Simulation summary

With r2SCAN, we obtain for LuIr2B2N in I4/mmm a volume of the conventional unit cell (12 atoms) of 144.9 Å³.
With r2SCAN, we obtain for hexagonal KSrGeNbO6 in P63/mmc, #194 a unit cell volume of 492.4 Å³ and a number of formula units Z of 4.
With PBEsol, we obtain for Ga5AlP5Sb in P3m1 a unit-cell volume of 257.2 Å³ and a number of atoms in the cell of 12.
Calculations on cubic Rb2MnF6 in Fm-3m, #225 with r²SCAN+U+rVV10 yield a cell volume of 583.6 Å³, a number of formula units Z of 4 and a volume per atom of 16.21 Å³.
Calculations on tetragonal LaAgOS in P4/nmm, #129 with PET-OMAD-S (machine-learned potential) yield a cell volume V (8 atoms) of 146.8 Å³.
Calculations on hexagonal Y3CuIn2Al3 in P-62m, #189 with LDA yield a unit cell volume of 184.9 Å³ and a number of atoms in the cell of 9.
Calculations on tetragonal MgRe4Si2 in P42/mnm, #136 with PBEsol yield a cell volume (14 atoms) of 214.1 Å³.
With r2SCAN, we obtain for orthorhombic Ir3Ni2GeSi4 in Amm2, #38 a unit cell volume (Z = 2) of 281.2 Å³.